DFT results

At the EAM (force field) level, tetragonal CuPtZr4 in P4/mmm shows a cell volume V of 118.2 Å³, a number of atoms in the cell of 6 and a volume per atom of 19.70 Å³. According to DFT-r2SCAN, tetragonal AlNi12As3 in P4/mmm has a cell volume V (16 atoms) of 177.9 Å³ and a volume per atom of 11.12 Å³. According to DFT-r2SCAN, monoclinic Rh3Fe2Si in C2/m has a cell volume V (12 atoms) of 155.8 Å³. According to MACE-MPA-0 (machine-learned potential), BeGeAs2 in I-42d has a cell volume V of 324.7 Å³ and a number of atoms in the cell of 16. According to DFT-HSE06, Ti3V2O9 in C2/c has a cell volume V of 574.6 Å³ and a number of formula units Z of 4. At the r²SCAN+D3(BJ) level, hexagonal CaBa2Cl6 in P-62m shows a cell volume V (9 atoms) of 236.7 Å³. According to DFT-PBE, cubic PbMg3S4 in Pm-3m has a cell volume V of 165.5 Å³ and a number of atoms in the cell of 8. According to DFT-r2SCAN, MgCdZn2S4 in Amm2 has a cell volume V of 347.0 Å³ and a number of formula units Z of 2. According to DFT-r2SCAN, tetragonal SnCsClI2 in P4/mmm has a cell volume V of 218.2 Å³, a number of formula units Z of 1 and a volume per atom of 43.64 Å³. According to DFT-r2SCAN, tetragonal Nb3TaCN3 in P4mm has a cell volume V (Z = 1) of 86.84 Å³ and a volume per atom of 10.86 Å³. At the PET-OMAD-S (machine-learned potential) level, orthorhombic AuPd2Hf in Fmmm shows a cell volume V (16 atoms) of 258.7 Å³. At the HSEsol level, Tl2SeCl6 in Fm-3m shows a cell volume V (36 atoms) of 942.1 Å³. At the DFT-PBEsol level, ZrVSiGe in Pmm2 shows a cell volume V (Z = 1) of 63.77 Å³. According to r²SCAN+SOC, tetragonal AlMoTi2 in P4/mmm has a cell volume V of 64.17 Å³ and a number of formula units Z of 1. At the DFT-r2SCAN level, Ni5(PO4)4 in P-1 shows a cell volume V (Z = 1) of 281.8 Å³. At the r²SCAN+rVV10 level, MgCd2Te3 in Imm2 shows a cell volume V of 410.2 Å³ and a number of atoms in the cell of 12. According to r²SCAN+U, monoclinic GaNi2RbO6 in C2/m has a cell volume V of 280.4 Å³ and a number of atoms in the cell of 20. At the DFT-r2SCAN level, monoclinic AgIrSr3 in C2/m shows a cell volume V of 695.4 Å³ and a number of atoms in the cell of 20. At the PET-MAD-S 1.6 (machine-learned potential) level, TiGe in Pnma shows a cell volume V (Z = 4) of 128.2 Å³. At the DFT-r2SCAN level, tetragonal AlGaZnS4 in I-4 shows a cell volume V (14 atoms) of 292.9 Å³ and a volume per atom of 20.92 Å³. According to DFT-r2SCAN, cubic Sn8LiCs7 in Pa-3 has a cell volume V of 3059 Å³, a number of atoms in the cell of 64 and a volume per atom of 47.79 Å³. At the DFT-PBE level, rhombohedral Nb2CSi in R-3m shows a cell volume V (hexagonal axes, Z = 3) of 171.1 Å³. According to DFT-r2SCAN, orthorhombic InZnSrSi2 in Imm2 has a cell volume V (10 atoms) of 215.7 Å³ and a volume per atom of 21.57 Å³. At the DFT-PBEsol level, tetragonal Ta4BP in I422 shows a cell volume V of 171.8 Å³, a number of formula units Z of 2 and a volume per atom of 14.32 Å³. At the DFT-r2SCAN level, tetragonal ZnCd4Te5 in I-4 shows a cell volume V of 675.7 Å³ and a number of formula units Z of 2. At the r²SCAN+rVV10 level, trigonal TlCdCsCl6 in P312 shows a cell volume V (9 atoms) of 304.4 Å³. At the DFT-r2SCAN level, BGa3P3Sb in P3m1 shows a cell volume V (8 atoms) of 159.6 Å³. According to DFT-r2SCAN, triclinic Be2Sb2O7 in P-1 has a cell volume V of 112.8 Å³ and a number of formula units Z of 1. According to PET-OMat-S (machine-learned potential), orthorhombic CoBa2O3 in Immm has a cell volume V of 215.9 Å³ and a number of formula units Z of 2. According to DFT-r2SCAN, tetragonal BiKF4 in P4/mmm has a cell volume V (Z = 1) of 98.22 Å³ and a volume per atom of 16.37 Å³. At the PBE0 level, monoclinic Mn5O8 in C2/m shows a cell volume V (26 atoms) of 270.9 Å³ and a volume per atom of 10.42 Å³. According to DFT-r2SCAN, rhombohedral Nb2ScZnN5 in R3m has a cell volume V (hexagonal axes) of 296.5 Å³, a number of atoms in the cell of 27 and a volume per atom of 10.98 Å³.